Simulation summary

monoclinic HfO2 (space group P21/c), Nb on Hf's site next to interstitial N by HSE06 (remark: Nb_Hf–N_i(-3) can rearrange into a lower defect; Nb_Hf–N_i can rearrange into a lower defect; N_i(-3) can rearrange into a lower defect; the host may rearrange around N_i(-3); N_i can rearrange into a lower defect) => binding energy E<sub>b</sub> for (Nb<sub>Hf</sub>-N<sub>i</sub>)′′′ from Nb<sub>Hf</sub><sup>×</sup> + N<sub>i</sub>′′′ (positive means attraction) 0.42 eV
theta-aluminum(III) oxide, Hf dopant on an Al site complexed with a Mg dopant on an Al site (Hf<sub>Al</sub>–Mg<sub>Al</sub>) by r2SCAN => binding energy E<sub>b</sub> for (Hf<sub>Al</sub>-Mg<sub>Al</sub>)<sup>×</sup> from Hf<sub>Al</sub><sup>•</sup> + Mg<sub>Al</sub>′ (positive means attraction) 0.68 eV, binding energy E<sub>b</sub> for (Hf<sub>Al</sub>-Mg<sub>Al</sub>)′ from Hf<sub>Al</sub><sup>×</sup> + Mg<sub>Al</sub>′ (positive means attraction) 0.18 eV, binding energy E<sub>b</sub> for (Hf<sub>Al</sub>-Mg<sub>Al</sub>)′′ from Hf<sub>Al</sub>′ + Mg<sub>Al</sub>′ (positive means attraction) -0.17 eV